First-principles data

VSn$_{2}$ in P6$_{2}$22, #180 by PBEsol+DMFT => linear specific heat coefficient γ 18.138 mJ/(mol K²)
Sc$_{2}$MoGa$_{5}$ in I4mm, #107 by PBEsol+DMFT => linear specific heat coefficient γ 9.616 mJ/(mol K²)